Simulation summary

InSrF5 [C2/c, monoclinic]; r²SCAN + spin-orbit coupling; r2SCAN gap with the coupling: 5.99 eV
CdPd5As [P4/mmm, tetragonal]; r2SCAN; shear modulus: 51.6 GPa; Young's modulus: 139 GPa; Poisson ratio: 0.35; density: 10.6 g/cm³; hydrostatic bulk modulus: 154 GPa; universal anisotropy index: 0.40
SnPdRh2 [P4/mmm, tetragonal]; r2SCAN; electrons per atom (filled shells, Sn 5p): 2.5; band centre from the Fermi level (filled shells, Sn 5p): -4.30 eV
CdS(0001)B (P6_3mc) with a MgI2(0001) (P-3m1) overlayer, coincidence cell 2; r²SCAN+rVV10 with HSE06 band edges; valence offset (film less substrate): -1.27 eV; conduction offset (film less substrate): 0.674 eV
ordered LiSe0.75S0.25 [P3m1, trigonal], +1.8% shear deformation between [0001] and [11-20]; r2SCAN; energy relative to the unstrained cell: 0.157 meV/atom; shear stress: 0.163 GPa
RuGdB2 [Pnma, orthorhombic]; r2SCAN; elastic constant (C44): 133 GPa; elastic constant (C55): 112 GPa; elastic constant (C66): 99.7 GPa
AgPt2Zr2 [P4/mbm, tetragonal]; r2SCAN; electrons per atom (filled shells, Zr 4d): 3.0; band centre from the Fermi level (filled shells, Zr 4d): -2.84 eV; electrons per atom (filled shells, Pt 5d): 8.9; band centre from the Fermi level (filled shells, Pt 5d): -4.01 eV; electrons per atom (filled shells, Ag 4d): 9.8; band centre from the Fermi level (filled shells, Ag 4d): -4.78 eV
Hg2AgAc3 [Cmmm, orthorhombic]; r2SCAN; mean Bader basin volume (Ac): 29.2 Å³; mean Bader basin volume (Ag): 33.2 Å³; mean Bader basin volume (Hg): 36.0 Å³